Simulation summary

Task: estimate the hybrid DFT (HSE06) result for rhombohedral BaSrPBr (R3m, no. 160).
Answer: unit cell volume (hexagonal axes) 417.6 Å³, number of atoms in the cell 12 and volume per atom 34.80 Å³

Task: estimate the EAM (force field) result for orthorhombic Ni$_{5}$CuAl$_{6}$ (Cmmm, no. 65).
Answer: unit cell volume 321.3 Å³ and number of formula units Z 2

Task: estimate the PW91 result for rhombohedral SrAl$_{2}$TiO$_{6}$ (R32, no. 155).
Answer: unit cell volume (hexagonal axes, Z = 3) 312.0 Å³

Task: estimate the revPBE+D3 result for CsTmCdTe3 (Cmcm).
Answer: unit cell volume (24 atoms) 852.5 Å³

Task: estimate the DFT (r2SCAN) result for SrCa2In2Ge (Cmcm).
Answer: unit cell volume (24 atoms) 730.3 Å³ and volume per atom 30.43 Å³

Task: estimate the SevenNet-l3i5 (machine-learned potential) result for hexagonal Al$_{3}$C$_{2}$Si (P6$_{3}$/mmc, no. 194) (remark: doubtful: it relaxed to a cell whose proportions differ from the given one's by over 8%).
Answer: unit cell volume 142.3 Å³ and number of formula units Z 2

Task: estimate the SevenNet-l3i5 (machine-learned potential) result for MnNbVO6 (P1).
Answer: unit cell volume (9 atoms) 134.0 Å³ and volume per atom 14.89 Å³

Q: What does DFT (PBEsol) give for tetragonal NbP (I4$_{1}$md, no. 109)?
A: The unit cell volume is 124.3 Å³ and the number of atoms in the cell is 8.

Task: estimate the rSCAN result for rock-salt AlAs (Fm$\bar{3}$m, no. 225).
Answer: unit cell volume (8 atoms) 145.4 Å³

Q: What does r2SCAN+rVV10 give for monoclinic CsSr$_{4}$YAs$_{4}$ (P2$_{1}$/c, no. 14)?
A: The unit cell volume is 1307 Å³, the number of atoms in the cell is 40 and the volume per atom is 32.68 Å³.

Q: What does DFT (PBE) give for tetragonal Bi$_{2}$O$_{2}$Se (I4/mmm, no. 139)?
A: The unit cell volume (10 atoms) is 191.5 Å³.

Task: estimate the DFT (r2SCAN) result for cubic Hf$_{2}$MoPd (Fm$\bar{3}$m, no. 225).
Answer: unit cell volume 284.3 Å³ and number of formula units Z 4